DFT results

| formula | space group | theory | result |
|---|---|---|---|
| Cu2TaTiSi4 | P4mm, #99 | r2SCAN | mean Bader basin volume (Ti) 9.8 Å³; mean Bader basin volume (Ta) 14.2 Å³; mean Bader basin volume (Cu) 11.8 Å³; mean Bader basin volume (Si) 15.5 Å³ |
| LaMgZn2 | Fm-3m | r2SCAN | mean Bader basin volume (La) 23.5 Å³; mean Bader basin volume (Mg) 8.1 Å³; mean Bader basin volume (Zn) 28.2 Å³ |
| Hf2CuS4 | Fd-3m, #227 | r2SCAN | mean Bader basin volume (Cu) 13.9 Å³; mean Bader basin volume (Hf) 12.6 Å³; mean Bader basin volume (S) 24.6 Å³ |
| CuSr2TeS5 | Cmc21, #36 | r2SCAN | mean Bader basin volume (Sr) 18.5 Å³; mean Bader basin volume (Cu) 13.9 Å³; mean Bader basin volume (Te) 20.9 Å³; mean Bader basin volume (S) 27.7 Å³ |
| Zn3Pd2Ir | P4/mmm, #123 | r2SCAN | mean Bader basin volume (Ir) 18.0 Å³; mean Bader basin volume (Pd) 16.5 Å³; mean Bader basin volume (Zn) 10.5 Å³ |
| TmHI2 | R3m | r2SCAN+rVV10 | mean Bader basin volume (Tm) 14.6 Å³; mean Bader basin volume (H) 7.9 Å³; mean Bader basin volume (I) 39.9 Å³ |
| CrMgF5 | Immm, #71 | r2SCAN+U | mean Bader basin volume (Mg) 5.2 Å³; mean Bader basin volume (Cr) 7.2 Å³; mean Bader basin volume (F) 15.0 Å³ |
| MgCu2Te3 | P21/m, #11 | r2SCAN+rVV10 | mean Bader basin volume (Cu) 14.5 Å³; mean Bader basin volume (Mg) 6.2 Å³; mean Bader basin volume (Te) 37.7 Å³ |